Calculations on AuTe2I (Pmma) with DFT (PBEsol) yield a conventional cell volume of 239.1 Å³, a number of atoms in the cell of 8 and a volume per atom of 29.89 Å³.

With DFT (PBEsol), we obtain for cubic Li4CoF7 (F-43m) a volume of the conventional unit cell (Z = 4) of 584.9 Å³ and a volume per atom of 12.19 Å³.

With r2SCAN+rVV10, we obtain for tetragonal YRuGaSb3 (I4/mmm) a unit-cell volume (24 atoms) of 549.4 Å³ and a volume per atom of 22.89 Å³.

Calculations on orthorhombic ordered Hf1.5Ti0.5Pt3 (Amm2) with DFT (PBEsol) yield a conventional cell volume of 335.5 Å³ and a number of atoms in the cell of 20.

With BLYP, we obtain for Pb2SSe (P4/mmm) a cell volume of 122.0 Å³ and a number of formula units Z of 1.

Calculations on orthorhombic Ti4Pd3Pt (Fmm2) with EAM (force field) yield a cell volume V (32 atoms) of 527.8 Å³ and a volume per atom of 16.49 Å³.

With SevenNet-l3i5 (machine-learned potential), we obtain for rhombohedral PbSb2O6 (R3) a cell volume V (hexagonal axes) of 411.6 Å³ and a number of formula units Z of 3.

Calculations on orthorhombic In3AsSb2 (Imm2) with DFT (r2SCAN) yield a unit-cell volume of 394.6 Å³ and a number of formula units Z of 2.

Calculations on tetragonal Mg2Ti2Ir2InAl (P-4m2) with hybrid DFT (HSE06) yield a conventional cell volume of 125.0 Å³, a number of formula units Z of 1 and a volume per atom of 15.62 Å³.

Calculations on PuCl2F2 (Cmmm) with r2SCAN+rVV10 yield a cell volume (10 atoms) of 215.4 Å³ and a volume per atom of 21.54 Å³.

With DFT (r2SCAN), we obtain for orthorhombic ordered CdS0.25Se0.75 (Pmmm) a unit cell volume (8 atoms) of 178.4 Å³ and a volume per atom of 22.30 Å³.

With MACE-MPA-0 (machine-learned potential), we obtain for cubic RbS4I (F-43m) a cell volume (24 atoms) of 1147 Å³ and a volume per atom of 47.81 Å³.

Calculations on Ni7Au (P4/mmm) with SevenNet-l3i5 (machine-learned potential) yield a conventional cell volume of 93.87 Å³ and a number of atoms in the cell of 8.

With TM, we obtain for LaSbO4 (C2/c) a unit cell volume of 333.9 Å³ and a number of atoms in the cell of 24.

With DFT (PBEsol), we obtain for KC (I41/acd) a unit cell volume (32 atoms) of 821.2 Å³.

Calculations on hexagonal Zr4BN3 (P6_3/mmc) with DFT (r2SCAN) yield a volume of the conventional unit cell of 206.2 Å³, a number of formula units Z of 2 and a volume per atom of 12.89 Å³.

Calculations on Hf2ZrTiO8 (C222) with PBE+SOC yield a unit cell volume (24 atoms) of 329.0 Å³.

With DFT (PBEsol), we obtain for BaCaF2Cl2 (R3m) a unit-cell volume (hexagonal axes) of 422.4 Å³ and a number of formula units Z of 3.

With DFT (PBEsol), we obtain for trigonal Cs2KBr3 (P-3m1) a unit cell volume of 255.6 Å³ and a number of formula units Z of 1.

With r2SCAN+U, we obtain for monoclinic Na2NiAlO4 (C2/m) a volume of the unit cell of 153.3 Å³ and a number of formula units Z of 2.

With DFT (PBEsol), we obtain for tetragonal Ge2OF2 (P4_2/nmc) a cell volume (20 atoms) of 302.7 Å³.

With SevenNet-0 (machine-learned potential), we obtain for monoclinic TiWO5 (C2/c) a volume of the conventional unit cell of 428.0 Å³, a number of formula units Z of 4 and a volume per atom of 15.28 Å³.

Calculations on triclinic ordered ZrS0.5Se1.5 (P1) with rVV10 (remark: doubtful: it relaxed to a cell whose proportions differ from the given one's by over 8%) yield a unit cell volume of 152.2 Å³ and a number of atoms in the cell of 6.

Calculations on monoclinic ordered Sb2Se2.5S0.5 (P2_1) with r2SCAN+rVV10 yield a unit cell volume of 567.0 Å³, a number of atoms in the cell of 20 and a volume per atom of 28.35 Å³.

Calculations on monoclinic PbHg2O4 (C2/m) with hybrid DFT (HSE06) yield a conventional cell volume (14 atoms) of 219.7 Å³.

With DFT (r2SCAN), we obtain for trigonal Cd5ZnSe6 (P31m) a cell volume of 333.5 Å³ and a number of formula units Z of 1.

Calculations on rhombohedral LiBO2 (R-3m) with r2SCANh yield a unit cell volume (hexagonal axes, Z = 3) of 122.2 Å³.

With EAM (force field), we obtain for FeCu5Pt2 (I4/mmm) (remark: not the ground state) a cell volume V (Z = 2) of 189.6 Å³ and a volume per atom of 11.85 Å³.

Calculations on rhombohedral AgLi3Se2 (R-3m) with DFT (PBEsol) yield a unit cell volume (hexagonal axes, 18 atoms) of 304.9 Å³.

Calculations on cubic Ba2SrSeO6 (Fm-3m) with DFT (r2SCAN) yield a cell volume of 588.4 Å³ and a number of formula units Z of 4.

Calculations on monoclinic VAu (P2_1/m) with DFT (PBEsol) yield a volume of the conventional unit cell (Z = 2) of 60.50 Å³ and a volume per atom of 15.12 Å³.

With vdW-DF3-opt2, we obtain for tetragonal LaC2 a cell volume of 100.4 Å³ and a number of atoms in the cell of 6.